Simulation summary

compound & space group & system & method & remark & result & measured \\
\hline
ZrS3 & P21/m, #11 & [100] axis strained uniaxially by +1% & GFN1-xTB (tight binding) & doubtful: it relaxed to a cell whose proportions differ from the given one's by over 8% & lowest optical-branch frequency at the BZ center (negative for an imaginary mode) 78.28 1/cm & - \\
YMn4Am3O12 & Pm, #6 & - & HSE06 hybrid DFT & - & theoretical lowest direct bandgap 1.83 eV & - \\
Sr2PtBiN & P4/mmm & - & r2SCAN+rVV10 & - & mean Sr Bader volume 19.3 Å3; mean Pt Bader volume 27.3 Å3; mean Bi Bader volume 44.1 Å3; mean N Bader volume 13.7 Å3 & - \\
SrLaMgTaO6 & Pc, #7 & fluorine substitutional on oxygen (F_{O}), crystallographic site 2a located at 0.0, 0.48, 0.79 & r2SCAN with HSE06 band edges & further charges may be stable & E(1+/0) - E_VBM 4.90 eV; E_CBM - E(1+/0) 0.90 eV & - \\
Nb5Mo4Al(110) & P4/mmm, #123 & 9.1 Å thick layer & r2SCAN meta-GGA & - & specific surface energy 2.5 J/m² & - \\
HfZrPtTe6 & P3m1, #156 & - & MS-PBEl & - & DOS near E_F (about ±0.4 eV) 0.272 states/eV per atom & - \\
SrZnOS & Cmcm, #63 & - & HSE06 hybrid DFT & - & net magnetization 0.0 μ_B/atom & - \\
BaSrCa2P2O & I4mm, #107 & - & HSE06 hybrid DFT & - & theoretical lowest direct bandgap 1.486 eV & - \\
Pd7Cu2Zn2 & C2/m & - & r2SCAN meta-GGA & - & ρλ figure of merit along the worst transport axis 19.8 ×10⁻¹⁶ Ω m² & - \\
C26H27NO4 & P1, #1 & - & r2SCAN+rVV10 & - & effective mass of holes in a direction inclined at 23° to [110] 26 m_0; effective mass of holes in a direction inclined at 7° to [1−10] 40 m_0 & - \\
beta-NaFeO2-type LiInSe2 & - & vacant indium site (Va_{In}) & r2SCAN+rVV10 with HSE06 band edges & further charges may be stable & E(3+/2+) - E_VBM 0.07 eV; E_CBM - E(3+/2+) 2.58 eV; E(2+/1+) - E_VBM 0.56 eV; E_CBM - E(2+/1+) 2.10 eV; E(1+/1-) - E_VBM 1.21 eV; E_CBM - E(1+/1-) 1.45 eV & - \\
Sr4In3Ge & Pmm2, #25 & - & r2SCAN meta-GGA & - & bulk modulus 32 GPa & - \\
MnFeAl12 & Amm2, #38 & - & r2SCAN meta-GGA & - & heat of formation -0.1 eV/atom & - \\
La2Ni5Si3 & Ibam, #72 & - & r2SCAN meta-GGA & - & unscreened free-electron (Drude) plasma energy 2.67 eV; minimum unscreened plasma energy over polarizations 2.10 eV; first (lowest) plasmon energy 14.82 eV; plasmonic figure of merit −ε′/ε″ at 633 nm 0.29; solar energy absorption of an opaque layer 40 %; light transmittance τ_v of a 10 nm layer 33 % & - \\
langbeinite-type Rb2Cd2Be3F12 & - & - & r2SCAN meta-GGA & - & ΔE_hull 7 meV/atom; E_coh 4.46 eV/atom; density 3.85 g/cc & - \\
Mg2NiTi5N8 & C2/m, #12 & - & r2SCAN meta-GGA & - & maximum magnetic moment on an individual atom 1.50 μ_B; magnetic polarization J 0.00 T; absolute DOS spin polarization at E_F 0.00 %; energy by which FM order is favored over the best competing order -4 meV per magnetic atom & - \\
ScMgZr2C & P4/mmm & - & r2SCAN meta-GGA & - & bulk modulus 112 GPa & - \\
K2SiS4 & P-1, #2 & temperature: 300 & r2SCAN meta-GGA & - & c-axis phonon thermal conductivity κ_ph at T = 300 K (Boltzmann transport equation, r²SCAN meta-GGA) 0.66 W/(m K) & - \\
PdGe3Te4 & Imm2, #44 & - & r2SCAN+rVV10 & - & average Pd Bader charge -0.09 e; average Ge Bader charge 0.38 e; average Te Bader charge -0.26 e & - \\
Ge–As–Sb–Se glass (17 at.% Ge, 9 at.% As, 13 at.% Sb and 61 at.% Se) & - & - & r2SCAN with HSE06's shift & a learned potential made the glass & index of refraction (n) for 1550 nm light 2.770 & - \\
Hf4As3P & P-3m1 & - & r2SCAN meta-GGA & - & CIELAB lightness L* 76; a* value -1; b* value 10; chroma in the CIE L*a*b* colour space 10 & - \\
LaY4Au5 & P4/mmm & - & r2SCAN meta-GGA & - & D(E_F) 0.57 per eV per atom & - \\
NaMoO3 & Pm-3m, #221 & - & r2SCAN meta-GGA & - & heat of formation -2.2 eV/atom & - \\
Sr2GeO4 & P21/m, #11 & - & DFT-LDA & doubtful: it includes the strain energy of another functional's geometry & heat of formation -2.8 eV/atom & - \\
YSiBO5 & P31, #144 & - & r2SCAN meta-GGA & signs depend on the cell's orientation & lattice-mediated part of the Pockels coefficient r22 0.24 pm/V; lattice-mediated part of the Pockels coefficient r11 -0.06 pm/V; lattice-mediated part of the Pockels coefficient r51 0.19 pm/V; lattice-mediated part of the Pockels coefficient r41 -0.20 pm/V; lattice-mediated part of the Pockels coefficient r33 0.15 pm/V; lattice-mediated part of the Pockels coefficient r13 -0.25 pm/V & - \\
8H-ZnS & P63mc, #186 & iron substitutional on zinc (Fe_{Zn}), 2b site (1/3, 2/3, 0.12) & r2SCAN with HSE06 band edges & - & E(1+/0) - E_VBM 1.10 eV; E_CBM - E(1+/0) 2.29 eV; E(0/1-) - E_VBM 2.88 eV; E_CBM - E(0/1-) 0.51 eV & ZnS (phase not stated): defect level above the valence band 1.75 eV (for Fe, single donor (0/+)) \\
FeNi2Zn & Pmma, #51 & - & r2SCAN meta-GGA & - & heat of formation -0.1 eV/atom & - \\
Na3RaAs2 & Immm, #71 & - & HSE06 hybrid DFT & - & theoretical band gap E_g 1.3 eV & - \\
YSc2N3 & P-3m1, #164 & - & r2SCAN meta-GGA & - & average second-order on-site IFC of Y atoms 256 N/m; average second-order on-site IFC of Sc atoms 205 N/m; average second-order on-site IFC of N atoms 174 N/m & - \\
SrPdAl11 & C2/m, #12 & - & r2SCAN meta-GGA & - & second-order elastic constant C44 47.7 GPa; second-order elastic constant C55 36.8 GPa; second-order elastic constant C66 47.0 GPa; second-order elastic constant C15 -1.8 GPa; second-order elastic constant C25 -9.3 GPa; second-order elastic constant C35 2.1 GPa & - \\
Hf2VB6 & P6/mmm, #191 & - & r2SCAN meta-GGA & - & Fermi-level DOS including spin-orbit effects 0.21 per eV per atom; spin-orbit-corrected cohesive energy E_coh 6.89 eV/atom & - \\
Sb3Se2 & R-3m, #166 & - & r2SCAN+rVV10 & - & zz component of the Se electric-field-gradient tensor in its principal axis system 2.51 ×10²¹ V/m²; asymmetry parameter of the electric field gradient at Se 0.00 & - \\